Calculated properties

Within r2SCAN+U, monoclinic RhNiSr₂O₆ (No. 14) is found to have a mass density of 5.98 g/cm3 and an E_compound − E_competing phases of -2 meV/atom.
Within r2SCAN+rVV10, Ca2BrCl3 (P21/m) is found to have a mass density of 3.16 g/cm3 and a cohesion energy of 4.29 eV/atom.
Within r2SCAN+U, monoclinic FeCrB₂O₆ (No. 14) is found to have a mass density of 4.24 g/cm3 and an E_compound − E_competing phases of 1 meV/atom.
Within PBE, trigonal BiTeI (No. 156) is found to have a mass density of 5.98 g/cm3, an E_compound − E_competing phases of -28 meV/atom and a cohesion energy of 2.46 eV/atom. As measured, BiTeI (P3m1) has a density of 6.91 g/cm³.